First-principles data

cubic RuTaV2 [F-43m] was studied in PBEsol+DMFT, where its coefficient of the T-linear term in the electronic heat capacity equals 7.092 mJ/(mol K²).
monoclinic Al2Ti2W [C2/m] was studied in PBEsol+DMFT, where its coefficient of the T-linear term in the electronic heat capacity equals 10.730 mJ/(mol K²).
Within PBEsol+DMFT, B2 NiZn is found to have a coefficient of the T-linear term in the electronic heat capacity of 3.410 mJ/(mol K²).
rhombohedral Cu2NiSr [R-3m] was studied in PBEsol+DMFT, where its coefficient of the T-linear term in the electronic heat capacity equals 5.532 mJ/(mol K²).
tetragonal Ni9Sb2Zn [P4/mmm] was studied in PBEsol+DMFT, where its coefficient of the T-linear term in the electronic heat capacity equals 37.85 mJ/(mol K²).
Within PBEsol+DMFT, tetragonal Al2CuNi5 [I4/mmm] is found to have a coefficient of the T-linear term in the electronic heat capacity of 21.152 mJ/(mol K²).
Within PBEsol+DMFT, monoclinic S4Se2Ti3 [Cm] is found to have a coefficient of the T-linear term in the electronic heat capacity of 2.304 mJ/(mol K²).
Within PBEsol+DMFT, trigonal S5TeV2Zr [P3m1] (using the V2MoS5Te cell parameters) is found to have a coefficient of the T-linear term in the electronic heat capacity of 35.136 mJ/(mol K²).
monoclinic CaCoS6Sr2 [P2_1/c] (using the Sr2CaIrS6 cell parameters) was studied in PBEsol+DMFT, where its coefficient of the T-linear term in the electronic heat capacity equals 85.34 mJ/(mol K²).
Within PBEsol+DMFT, orthorhombic Al3GaLuTi2 [Fmm2] is found to have a coefficient of the T-linear term in the electronic heat capacity of 17.857 mJ/(mol K²).
Within PBEsol+DMFT, monoclinic CuMnSi2 [P2_1] is found to have a coefficient of the T-linear term in the electronic heat capacity of 1.300 mJ/(mol K²).
Within PBEsol+DMFT, tetragonal NiPt4 [I4/m] is found to have a coefficient of the T-linear term in the electronic heat capacity of 26.480 mJ/(mol K²).
Within PBEsol+DMFT, orthorhombic CoRh2W [Ama2] is found to have a coefficient of the T-linear term in the electronic heat capacity of 12.420 mJ/(mol K²).
Within PBEsol+DMFT, orthorhombic La2NiSb [Pnma] (uniaxial strain ε = +1% along [001]) is found to have a coefficient of the T-linear term in the electronic heat capacity of 9.680 mJ/(mol K²).
Ca2PdIr3Ge2P2 [C2] was studied in PBEsol+DMFT, where its coefficient of the T-linear term in the electronic heat capacity equals 10.93 mJ/(mol K²).
Within PBEsol+DMFT, orthorhombic Co3Cu3Sn2 [Pmmm] (uniaxial strain ε = -2% along [010]) is found to have a coefficient of the T-linear term in the electronic heat capacity of 35.352 mJ/(mol K²).